According to r2SCAN+rVV10, a P63mc ZnO(11-20)/Pnma BaCO3(101) junction, fit 2 has a work of separation of 0.714 J m-2, a shortest nearest-neighbor distance across the interface of 1.97 angstrom and an interfacial dipole of 1.26 eV.
According to r2SCAN+rVV10, Cmcm TiSi2(021) on P21/c La2SiO5(100) (remark: this method failed a lab check: work of separation) has a work of separation of 1.17 J m-2.
At the r2SCAN+rVV10 level, R-3m RbLaO2(0001) on Fm-3m AgCl(100), fit 4 shows a work of separation of 0.392 J m-2, a shortest nearest-neighbor distance across the interface of 3.31 angstrom and an interfacial dipole of -2.33 eV.
At the r2SCAN+rVV10 level, a P-6m2 TaN(10-10)/I4/mcm Fe2B(101) junction shows a work of separation of 2.59 J m-2, a shortest nearest-neighbor distance across the interface of 1.50 angstrom and a contact potential difference of 1.13 eV.